DFT results

* Sn2Ir3Sr in #191: DFT-r2SCAN shear modulus 78.2 GPa, elastic modulus (E) 199 GPa, Poisson's coefficient ν 0.27, mass per unit volume 12.3 g/cm^3, inverse volume compressibility 140 GPa, universal anisotropy factor A_U 0.17